Computed values

An oxygen dopant on an antimony site (OSb) in MgTa<sub>2</sub>Ir<sub>3</sub>Sb<sub>3</sub> (space group Cc) (Wyckoff site 4a, x = 0.27, y = 0.42, z = 0.75) was studied in DFT-HSE06 (remark: further charges may be stable), where its (-/3-) charge transition level above the VBM equals 0.70 eV and its (-/3-) charge transition level below the CBM equals 0.82 eV.
A native oxygen interstitial (O<sub>i</sub>) in indium gallium zinc oxide (space group R3m) was studied in DFT-HSE06, where its (+/0) charge transition level above the VBM equals 1.10 eV, its (+/0) charge transition level below the CBM equals 1.93 eV, its (0/2-) charge transition level above the VBM equals 2.69 eV and its (0/2-) charge transition level below the CBM equals 0.33 eV.